First-principles data

r²SCAN+rVV10 predicts that In₄Mg₆Sr (P6̄m2, No. 187) has an elongation of the Wulff shape of 1.15, a flatness of the minimum-surface-energy crystal shape of 1, a proportion of the equilibrium particle surface occupied by the dominant facet type of 49 %, a weighted surface energy γ̄ (Wulff shape) of 0.755 J/m², a formation energy ΔEf for a 5 nm crystallite of -0.081 eV per atom and a particle sphericity from the Wulff construction of 0.96.

DFT-r2SCAN gives AsHf₃N (Cmcm, No. 63) an elongation of the Wulff shape of 1.32, a flatness of the minimum-surface-energy crystal shape of 1.03, a proportion of the equilibrium particle surface occupied by the dominant facet type of 53 %, a weighted surface energy γ̄ (Wulff shape) of 1.68 J/m², a formation energy ΔEf for a 5 nm crystallite of -1.108 eV per atom and a particle sphericity from the Wulff construction of 0.90.

DFT-r2SCAN predicts that CrF₉Ti₂ (P3̄m1, No. 164) has an elongation of the Wulff shape of 1, a flatness of the minimum-surface-energy crystal shape of 1.03 and a formation energy ΔEf for a 5 nm crystallite of -3.393 eV per atom.

DFT-r2SCAN predicts that O3-NaO₂Sc has an elongation of the Wulff shape of 1, a flatness of the minimum-surface-energy crystal shape of 1.02, a proportion of the equilibrium particle surface occupied by the dominant facet type of 91 %, a weighted surface energy γ̄ (Wulff shape) of 0.89 J/m², a formation energy ΔEf for a 5 nm crystallite of -3.020 eV per atom and a particle sphericity from the Wulff construction of 0.826.

r²SCAN+rVV10 predicts that Pb3As2Te2S4 (R-3m) has an elongation of the Wulff shape of 1, a flatness of the minimum-surface-energy crystal shape of 2.14, a proportion of the equilibrium particle surface occupied by the dominant facet type of 53 % and a formation energy ΔEf for a 5 nm crystallite of -0.299 eV per atom.

DFT-r2SCAN predicts that Fe3Co4Ge (P4/mmm) has an elongation of the Wulff shape of 1, a flatness of the minimum-surface-energy crystal shape of 1.01, a weighted surface energy γ̄ (Wulff shape) of 2.413 J/m², a formation energy ΔEf for a 5 nm crystallite of 0.014 eV per atom and a particle sphericity from the Wulff construction of 0.95.

DFT-r2SCAN gives Ca3Ru4Ga4 (I-43m) an elongation of the Wulff shape of 1, a flatness of the minimum-surface-energy crystal shape of 1, a weighted surface energy γ̄ (Wulff shape) of 1.43 J/m², a formation energy ΔEf for a 5 nm crystallite of -0.157 eV per atom, a particle sphericity from the Wulff construction of 0.98 and an area fraction of {100} facets in the Wulff shape of 0.0 %.

DFT-r2SCAN gives KO₇V₃ (C2/m, No. 12) an elongation of the Wulff shape of 1.04, a flatness of the minimum-surface-energy crystal shape of 1.67, a proportion of the equilibrium particle surface occupied by the dominant facet type of 33 %, a weighted surface energy γ̄ (Wulff shape) of 0.543 J/m², a formation energy ΔEf for a 5 nm crystallite of -2.542 eV per atom and a particle sphericity from the Wulff construction of 0.87.

DFT-r2SCAN gives ScTiP (P4/nmm) an elongation of the Wulff shape of 1, a flatness of the minimum-surface-energy crystal shape of 1.189, a proportion of the equilibrium particle surface occupied by the dominant facet type of 43 %, a weighted surface energy γ̄ (Wulff shape) of 1.58 J/m², a formation energy ΔEf for a 5 nm crystallite of -1.031 eV per atom and a particle sphericity from the Wulff construction of 0.92.

DFT-r2SCAN predicts that Nb₄NiSe₈ (P6₃/mmc, No. 194) (remark: with most of the surface rearranged) has an elongation of the Wulff shape of 1, a flatness of the minimum-surface-energy crystal shape of 2.15, a proportion of the equilibrium particle surface occupied by the dominant facet type of 45 %, a weighted surface energy γ̄ (Wulff shape) of 0.63 J/m², a formation energy ΔEf for a 5 nm crystallite of -0.841 eV per atom and a particle sphericity from the Wulff construction of 0.85.